Calculated properties

r2SCAN gives triclinic Ge3Se5O [#1] a cell volume of 229.7 Å³ and a number of formula units Z of 1. MEAM (force field) predicts that tetragonal Cr-Fe compound Cr4Fe5 [#139] has a cell volume (18 atoms) of 212.7 Å³. HSE06 predicts that glaserite-type K3NaMo2O8 [#164] has a cell volume of 245.7 Å³ and a number of formula units Z of 1. rVV10 predicts that monoclinic SbS2 [#12] has a cell volume (24 atoms) of 591.0 Å³.